DD-RSH-CAM gives a Zr-on-La substitution in CuLa3O2S3 (Pnma) (site 4c at 0.29 0.25 0.39) (remark: further charges may be stable) a (+/0) charge transition level above the VBM of 2.12 eV and a (+/0) charge transition level below the CBM of 0.03 eV.

r²SCAN+U+rVV10 gives LiMnIn2Cl5 (lithium manganese indium chloride) (Cmc2_1) a calculated band gap of 2.09 eV.

r²SCAN+rVV10 gives TaVSe3 (C2/m) a hull distance of 196 meV per atom, a cohesive energy Ec of 5.10 eV atom⁻¹, a ρ of 7.21 g/cc and a ΔHf (incl. SOC) of -0.824 eV atom⁻¹.

r²SCAN+rVV10 gives Cs5TlCl6 (cesium thallium chloride) (C2/m) an energy separation ΔE to the next valence band of 0.60 eV.

r2SCAN gives SrNi2Al (R-3m) a ΔHf of -0.32 eV atom⁻¹.

r²SCAN+rVV10 with HSE06 band edges predicts that an interstitial H atom in MoCdTeO6 (P-42_1m) has a (+/0) charge transition level above the VBM of 3.06 eV, a (+/0) charge transition level below the CBM of 1.27 eV, a (0/-) charge transition level above the VBM of 4.32 eV and a (0/-) charge transition level below the CBM of 0.01 eV.

r²SCAN+rVV10 predicts that AcNaOBr2 (P4/nmm) has a main component Vzz of the EFG tensor at Na of -0.24 ×10²¹ V/m², a ηQ(Na) of 0.00, a Na NQCC (absolute value) of 0.592 MHz, a highest nuclear quadrupole resonance frequency of sodium of 0.296 MHz, a main component Vzz of the EFG tensor at Ac of 24.7 ×10²¹ V/m² and a ηQ(Ac) of 0.00.

PBEsol predicts that TaV2N3 (tantalum vanadium nitride) (P6_3mc) has a V/N of 11.2 Å³/atom.